First-principles data

| Compound | Space group | Case | Theory | Remark | Orientation-averaged phonon thermal conductivity at room temperature calculated with the HSE06 hybrid functional [W m-1 K-1] | κL along the lowest-κ direction at room temperature (HSE06, BTE) [W m-1 K-1] | κL anisotropy (max/min) at room temperature from the HSE06 phonon BTE |
|---|---|---|---|---|---|---|---|
| Zn2NiSeO6 | R3 | temperature: 300 | Boltzmann equation in the hybrid HSE06 | without scattering by spins | 4.87 | 3.57 | 1.55 |